crystal  space group  method  result
tetragonal Hf2Zr3Zn  P4/mmm, No. 123  r2SCAN  compression modulus 100 GPa
tetragonal Cs2HgTe2  I4/mmm, No. 139  LDA  heat of formation -0.7 eV per atom
rhombohedral Na3Tl3SnCl8  R-3m, No. 166  r2SCAN+rVV10  principal component of the electric field gradient at the tin site 1.01 ×10²¹ V/m²; Sn quadrupolar asymmetry parameter ηQ 0.00
orthorhombic Nd3TaO7  C2221, No. 20  r2SCAN  rms displacement u_rms of O along [100] at T = 298 K 0.101 Å; b-axis RMS displacement of O at 298 K 0.086 Å; root-mean-square displacement of oxygen along the c axis at 298 K 0.079 Å